Calculated properties

Within HSE06, triclinic Cu4Hg2SiGeS4Se4 (space group P1) is found to have a unit-cell volume (16 atoms) of 342.4 Å³.
monoclinic yttrium scandium indium nitride YSc4InN6 (space group C2/m) was studied in PBEsol, where its conventional cell volume equals 287.0 Å³ and its number of atoms in the cell equals 24.
Within r2SCAN, HoOF (space group Pnma) is found to have a volume of the unit cell (Z = 4) of 143.8 Å³.
Within r²SCAN+U, PbCu2O4 (space group I41/a) is found to have a cell volume of 305.2 Å³ and a number of atoms in the cell of 28.
monoclinic zirconium technetium carbide Zr2Tc2C3 (space group C2/m) was studied in r2SCAN, where its unit-cell volume (Z = 2) equals 178.6 Å³.
Within PET-OMat-S (machine-learned potential), Ta2Nb3Ni (space group R-3m) is found to have a cell volume V (hexagonal axes, 18 atoms) of 315.0 Å³.
Within r2SCAN, CrMnCo4Al2 (space group P4/mmm) is found to have a volume of the unit cell of 90.89 Å³ and a number of atoms in the cell of 8.
B2 TiZn (space group Pm-3m) was studied in AM05, where its volume of the unit cell equals 29.64 Å³ and its number of formula units Z equals 1.
Within SevenNet-l3i5 (machine-learned potential), MgNbCu4 (space group F-43m) is found to have a volume of the conventional unit cell (Z = 4) of 334.6 Å³.
monoclinic K2EuGeSe5 (space group P2_1/c) was studied in r2SCAN, where its unit-cell volume equals 1052 Å³ and its number of formula units Z equals 4.
Within PBEsol, orthorhombic hafnium tin oxide Hf3SnO8 (space group Immm) is found to have a unit-cell volume of 298.4 Å³ and a number of atoms in the cell of 24.
Within LDA, orthorhombic Ge5Si2C (space group Cmm2) is found to have a unit cell volume (16 atoms) of 289.7 Å³ and a volume per atom of 18.11 Å³.
orthorhombic tungsten molybdenum nitride WMo2N3 (space group Cmc2_1) was studied in r2SCAN, where its cell volume V equals 241.0 Å³ and its number of atoms in the cell equals 24.
Sr2PtZn (space group R3m) was studied in LDA, where its cell volume V (hexagonal axes, 12 atoms) equals 368.6 Å³.
hexagonal sodium beryllium antimonide NaBeSb (space group P6_3/mmc) was studied in r²SCAN+rVV10, where its unit cell volume equals 136.4 Å³ and its number of atoms in the cell equals 6.
Within r2SCAN, trigonal SrFeIO6 (space group P312) is found to have a cell volume of 125.4 Å³ and a number of atoms in the cell of 9.
orthorhombic Fe3CoPtNi7 intermetallic (space group Pmmm) was studied in EAM (force field), where its unit cell volume (Z = 1) equals 135.2 Å³ and its volume per atom equals 11.27 Å³.
Within r²SCAN+U, Cr2VO6 (space group Fdd2) is found to have a volume of the unit cell (Z = 16) of 1395 Å³.
trigonal indium selenide In2Se (space group P-3m1) was studied in LDA, where its unit cell volume (3 atoms) equals 75.12 Å³ and its volume per atom equals 25.04 Å³.
cubic Ca12MgCu6 intermetallic (space group Im-3) was studied in r2SCAN, where its volume of the conventional unit cell (38 atoms) equals 1126 Å³ and its volume per atom equals 29.64 Å³.
rhombohedral CoBe7Al4 intermetallic (space group R-3m) was studied in r2SCAN, where its conventional cell volume (hexagonal axes) equals 369.0 Å³, its number of atoms in the cell equals 36 and its volume per atom equals 10.25 Å³.
Within MEAM (force field), orthorhombic Mn3Fe2Ni2 intermetallic (space group Imm2) is found to have a cell volume of 166.2 Å³, a number of formula units Z of 2 and a volume per atom of 11.87 Å³.
trigonal TiSi3C3Sn (space group P3m1) was studied in SevenNet-l3i5 (machine-learned potential), where its volume of the conventional unit cell equals 114.4 Å³ and its number of formula units Z equals 1.
Within HSE06, rhombohedral radium tin chloride RaSnCl6 (space group R-3) is found to have a volume of the conventional unit cell (hexagonal axes, 24 atoms) of 678.6 Å³ and a volume per atom of 28.27 Å³.